Calculated properties

According to HSE06, MgSc$_{2}$Mn in P4/mmm, no. 123 has a theoretical band gap of 0.00 eV.